Simulation summary

When Cmcm Ta3N5(001) on F-43m GaSb(110) is calculated with r2SCAN+rVV10 with HSE06 band edges, the valence offset (film less substrate) is -1.79 eV and the conduction offset (film less substrate) is -0.168 eV. We ran r2SCAN on rhombohedral In₃MgPd₃ (No. 166) and found that its interband ε2 (3 eV) is 7.1 and its interband ε2 (5 eV) is 5.8. When orthorhombic Ca₂In₅Ir₃ (No. 36) is calculated with r2SCAN, the resistivity times mean free path along worst axis is 61.3 ×10⁻¹⁶ Ω m². We ran r2SCAN on a neutral In vacancy (site 2 of 2) in tetragonal GaIn₃N₄ (No. 115) (32-atom cell) and found that its mean outward shift of the defect site's first shell of neighbours is 0.217 Å and its largest shift of a host atom is 0.219 Å. When 3R-AlCuO₂ is calculated with a thermal average over PBEsol's bands (fitted to HSE06's), the electrons' conductivity mass on HSE06's bands is 0.709 mₑ. We ran r2SCAN on triclinic BaIO₆V (No. 1) and found that its electron effective mass is 2.80 m_e. We ran r2SCAN on a (001)-oriented surface of orthorhombic La₃N₂Sb (No. 59) (terminated by Sb over 2 La) and found that its outer atoms move out from slab middle (Sb) is -0.25 Å. We ran r2SCAN on Zr2Rh on β-Ga2O3(001) and found that its interface energy is -2.47 J/m².